Simulation summary

CoW (Pm-3m) by SevenNet-l3i5 (machine-learned potential) (remark: not the ground state) -> unit cell volume 27.19 Å³, number of formula units Z 1
In3Ga5Se8 (Cm) by PBE+D3(BJ) -> unit cell volume 842.2 Å³, number of formula units Z 2, volume per atom 26.32 Å³
Lu₆Ni₂Ga (Immm) by DFT-r2SCAN -> unit cell volume (36 atoms) 805.3 Å³
CaZn₃O₄ (C2/m) by rigid-ion Morse (force field) -> unit cell volume (16 atoms) 165.3 Å³
Sc₈CAs₃S₃ (R-3m) by DFT-r2SCAN -> unit cell volume (hexagonal axes, 45 atoms) 878.4 Å³
LiHgBi (Cmcm) by r2SCAN+rVV10 -> unit cell volume (12 atoms) 279.9 Å³
YPdZnGe₂ (I-4m2) by MACE-MPA-0 (machine-learned potential) -> unit cell volume (Z = 2) 183.3 Å³, volume per atom 18.33 Å³
GaAlB₂N₄ (Amm2) by DFT-HSE06 -> unit cell volume (16 atoms) 130.6 Å³
Sr2ZrTiO6 (Pmm2) by DFT-PBEsol -> unit cell volume 131.2 Å³, number of atoms in the cell 10
W₂AuAl₅ (P4/mmm) by DFT-PBE -> unit cell volume (Z = 1) 125.8 Å³, volume per atom 15.72 Å³
Mg2SiTe3Se (Cm) by DFT-PBEsol -> unit cell volume 443.5 Å³, number of formula units Z 2, volume per atom 31.68 Å³
RbCoO₂ (R-3m) by DFT-PBE -> unit cell volume (hexagonal axes, 12 atoms) 148.1 Å³
AcBiThO6 (Imm2) by DFT-r2SCAN -> unit cell volume (18 atoms) 265.5 Å³
Re₂SeS₃ (P-1) by r2SCAN+rVV10 -> unit cell volume 229.4 Å³, number of atoms in the cell 12
C₃Si₇ (Imm2) by DFT-PBE -> unit cell volume (20 atoms) 273.7 Å³
SrCaCdAsSb (Cmc21) by HISS+SOC -> unit cell volume (Z = 4) 591.8 Å³, volume per atom 29.59 Å³